First-principles data

When P213 RhSi(100) on Fm-3m LaP(100) is calculated with r2SCAN+rVV10, the shortest nearest-neighbor distance across the interface is 2.40 angstrom and the interface dipole potential step ΔV is 1.01 eV.
We ran r2SCAN+rVV10 on PtSn(101̄0) on top of cubic ZnS(100) and found that its shortest nearest-neighbor distance across the interface is 2.55 angstrom and its interface dipole potential step ΔV is 0.00 eV.
When VH₂(110) on top of La₂SiO₅(010) is calculated with r2SCAN+rVV10, the shortest nearest-neighbor distance across the interface is 2.02 angstrom and the interface dipole potential step ΔV is 1.60 eV.
We ran r2SCAN+rVV10 on CoSb₃(110) on top of CdTe(110) and found that its shortest nearest-neighbor distance across the interface is 2.50 angstrom.
We ran r2SCAN+rVV10 on I4/mmm MoSi2(001) on Fm-3m HfO2(111) and found that its shortest nearest-neighbor distance across the interface is 1.69 angstrom and its interface dipole potential step ΔV is 0.43 eV.
We ran r2SCAN+rVV10 on P63/mmc Hf2S(10-10) on R-3m KHoS2(0001) and found that its shortest nearest-neighbor distance across the interface is 3.17 angstrom and its interface dipole potential step ΔV is 2.09 eV.
We ran r2SCAN+rVV10 on P-3m1 ZrTe2(0001) on R-3m CdCl2(0001) and found that its shortest nearest-neighbor distance across the interface is 3.91 angstrom and its interface dipole potential step ΔV is 0.0615 eV.
When Mg(0001) on top of SrIn₂P₂(0001) is calculated with r2SCAN+rVV10, the shortest nearest-neighbor distance across the interface is 2.87 angstrom and the interface dipole potential step ΔV is -0.468 eV.